We ran diffusion Monte Carlo on cohesion (with LDA's fixed nodes) on perovskite NaSbO$_3$ in Pnma and found that its DMC cohesive energy is 4.21 eV per atom. When Na$_2$S in Pnma is calculated with diffusion Monte Carlo on cohesion (with LDA's fixed nodes), the DMC cohesive energy is 2.96 eV per atom. When Na2S (Fm-3m) is measured, the cohesive energy is 2.94 eV per atom (heats of formation). We ran diffusion Monte Carlo on cohesion (with LDA's fixed nodes) on Sb4Se3S3 in Pmc21 and found that its DMC cohesive energy is 2.985 eV per atom. We ran diffusion Monte Carlo on cohesion (with LDA's fixed nodes) on Ga$_2$SbP in I$\bar{4}$2d and found that its DMC cohesive energy is 3.29 eV per atom.